First-principles data

Crystal  Symmetry  System  experiment  Functional  Remark  Result
NdSb  Fm-3m, cubic  n-type carriers  -  HSE06  -  Seebeck coefficient α for a doping density of 1e+18/cm³ at room temperature -3 uV/K; Seebeck coefficient α for a doping density of 1e+19/cm³ at room temperature -3 uV/K; Seebeck coefficient α for a doping density of 1e+20/cm³ at room temperature -4 uV/K; Seebeck coefficient α for a doping density of 1e+21/cm³ at room temperature -9 uV/K
ZrMoSi2C4  P3m1, trigonal  ordering with P3m1 symmetry, 20% of pairs unlike  -  AM05  doubtful: it includes the strain energy of another functional's geometry  ΔE relative to the P3m1 ordered structure (40% unlike pairs) -93.46 meV/atom
YMo2Ge2C  P4/mmm, tetragonal  -  -  r2SCAN  -  DOS at the Fermi level 0.49 per eV per atom
Rb3Ac2BiS6  C2/m, monoclinic  N_S defect, on the 8j site with fractional coordinates 0.23, 0.34, 0.71  -  r²SCAN+rVV10 with HSE06 band edges  -  zero-phonon line for electron capture in charge state 0 2.82 eV; E_rel (e⁻ capture at q = 0) 0.76 eV; mean phonon energy ħω for electron capture at q = 0 21 meV; lower bound on the Huang–Rhys factor S for electron capture in charge state 0 35.5; classical NMP barrier (e⁻ capture, initial charge state 0) 1.39 eV; luminescence peak if a centre of charge 0 captures an electron radiatively 2.06 eV
FrK2I3  P-3m1, trigonal  -  -  r²SCAN+rVV10  -  NN K–I separation 3.53 Å; NN Fr–I separation 3.86 Å
Na2AlCrO4  P2/m  -  -  HSE06  -  largest unsigned sphere-projected magnetic moment among chromium sites 2.47 μB
AgAu6Sn  Amm2  119Sn Mössbauer spectrum  -  r2SCAN  -  Sn isomer shift relative to CaSnO3 or SnO2 2.02 mm/s; Sn Mössbauer ΔE_Q -0.12 mm/s; principal EFG component V_zz at the Sn site 1.46 ×10²¹ V/m²; η of the EFG at Sn 0.28
GdCo2B2  I4/mmm  -  -  PBEsol  -  Drude plasma energy ħω_p in the majority-spin channel 3.2 eV; majority-spin density of states at the Fermi level 0.17 per eV per atom; majority-spin electron–phonon coupling constant λ 0.25; transport EPC parameter in the majority spin channel 0.26; ħω_p (minority spin) 2.7 eV; minority-spin electronic density of states N_↓(E_F) 0.16 per eV per atom
Mn2Sb3O6Cl  P2/c, monoclinic  -  -  r²SCAN+U+rVV10 shifted to the HSE06 gap  -  principal refractive index at 589 nm (axis inclined 25° to c) 2.11; refractive index along the b axis at 589 nm 2.15; refractive index n at 11° from [100] (λ = 589 nm) 2.16
Sc5Pd4Ag  P4/mmm  neutral Ag vacancy, Ag-rich  -  r2SCAN  -  defect formation energy without geometry optimisation 1.33 eV
RuCuAl2  P4/mmm, tetragonal  -  -  r2SCAN  -  n(Ru 4d) per atom summed over filled states 7.7; normalized first moment of the occupied Ru 4d projected density of states about E_F -2.66 eV; n(Cu 3d) per atom summed over filled states 9.7; normalized first moment of the occupied Cu 3d projected density of states about E_F -3.95 eV; n(Al 3p) per atom summed over filled states 2.2; normalized first moment of the occupied Al 3p projected density of states about E_F -4.28 eV
Mg2ZnS2Te  Cmc21  -  -  r2SCAN  -  V/N 25 Å3/atom
HfO2  Pca21, orthorhombic  O_i defect  -  HSE06  -  E(2+/0) - E_VBM 0.90 eV; E_CBM - E(2+/0) 5.18 eV; E(0/2-) - E_VBM 2.33 eV; E_CBM - E(0/2-) 3.75 eV
TiSn2TaS8  P2/m  sheet, 1 layer  -  r²SCAN+D3(BJ)-ATM  -  cleaving energy 0.3 J m⁻²
KBaAsS4  P21/m, monoclinic  -  -  r²SCAN+rVV10  -  heat of formation -1.2 eV atom⁻¹
Pd3RhTe8  C2/m  -  -  r²SCAN+rVV10  -  C_abs/V of a small sphere in water (400–700 nm) 15 μm²/μm³; C_abs/V of a small sphere in water (700–1350 nm) 3.7 μm²/μm³
Sr3Te2Se  P-3m1, trigonal  -  -  r²SCAN+rVV10  -  splitting of the top two valence bands 0.00 eV
n = 2 Ruddlesden–Popper Sr3Ti2O7  -  -  -  vdW-DF-C09  doubtful: it includes the strain energy of another functional's geometry  heat of formation -3.5 eV atom⁻¹
TiPd4Cu  C2/m, monoclinic  -  -  r2SCAN  -  44 component of the elastic stiffness tensor in Voigt notation 97.4 GPa; 55 component of the elastic stiffness tensor in Voigt notation 58.4 GPa; 66 component of the elastic stiffness tensor in Voigt notation 88.0 GPa; 15 component of the elastic stiffness tensor in Voigt notation -6.3 GPa; 25 component of the elastic stiffness tensor in Voigt notation 14.4 GPa; 35 component of the elastic stiffness tensor in Voigt notation -16.6 GPa
Y5ScRu6  Immm  -  -  r2SCAN  -  unscreened free-carrier plasma energy ħω_p 6.18 eV; minimum Drude plasma frequency over polarization directions 5.88 eV; lowest plasmon energy 11.68 eV; solar absorptivity of the opaque material 40 %; light transmittance τ_v of a 10 nm layer 38 %; hyperbolic window width 0.00 eV
Na5TaO5  C2/c, monoclinic  absolute temperature 300 K  -  r2SCAN  -  lattice thermal conductivity (k_L) 3.1 W m⁻¹ K⁻¹; isotope-pure lattice thermal conductivity (LTC) 3.1 W m⁻¹ K⁻¹; lattice thermal conductivity including grain-boundary scattering (100 nm grains) 2.4 W m⁻¹ K⁻¹; lattice heat diffusivity 1.2 mm²/s; C_V/V 2.46 MJ/(m³ K); C_v-weighted anharmonic phonon linewidth as % of frequency 3.3
MoI2  Cmce, orthorhombic  -  -  r²SCAN-L  -  magnetic moment 0.0 Bohr magnetons per atom
CuN4O10  P21/m  -  -  r²SCAN+rVV10  -  46 component of the elastic stiffness tensor in Voigt notation -5.5 GPa
SrPd2InSi  P4/nmm, tetragonal  -  -  PBEsol  -  electronic DOS in a window of about ±0.4 eV centered on the Fermi energy 0.534 states/eV per atom
Ag2SnCl6  R-3, rhombohedral  -  -  r²SCAN+rVV10  -  NN Sn–Cl separation 2.46 Å; NN Ag–Cl separation 2.64 Å
La3Rh2PtIn3  P-62m, hexagonal  -  -  r2SCAN  -  bulk modulus B_0 92 GPa
PdSiSe  Pca21, orthorhombic  -  -  r2SCAN  -  average Bader charge of Pd -0.50 e; average Bader charge of Si 1.16 e; average Bader charge of Se -0.66 e
Mn2Ni4Zn3  P-3m1, trigonal  -  -  r2SCAN  -  saturation magnetization 0.99 T; electron spin polarisation at ε_F -9 %
zinc-blende InAs  F-43m  Sr substituting for In, 1 in 16  undoped InAs (cubic, F-43m): band gap = 0.36 eV (300 K)  HSE06  -  theoretical largest energy gap near the Fermi level 0.409 eV; theoretical energy separation between the highest filled and lowest empty states 0.000 eV
PbFCl-type BaHBr  -  -  -  r²SCAN+rVV10  -  in-plane (ab) hole effective mass 2.6 m_e; c-axis hole effective mass 0.53 m_e
titanite-type CaSi2O5  C2/c, monoclinic  (10-1) surface plane, top layer half a layer of SiO2, then O  -  r2SCAN  -  outward relaxation of surface Si atoms relative to the slab center -0.39 Å
Ga4PAsSb2  Cm  +6.75% shear strain between [001] and [010]  -  r2SCAN  -  mean nearest-neighbor separation 2.452 Å; shortest P–X distance (X in the first shell) 2.358 Å; maximum distance from P to its first-shell neighbors 2.519 Å